At the r2SCAN level, PtBaSi₄ in C2/m shows an absorptive part ε2 of the interband dielectric function averaged from 800 to 2500 nm of 26.

According to r2SCAN, CrWSi₂ in P4mm has an absorptive part ε2 of the interband dielectric function averaged from 800 to 2500 nm of 33.